compound  symmetry  functional  remark  result
Nd₂Ir₂O₇ pyrochlore  -  r²SCAN  4f moments left out  net magnetic moment 0.00 μB/formula unit
EuSnO₂Cl₂  P4mm  r²SCAN  another spin order may be lower  magnetic moment per formula unit 6.33 μB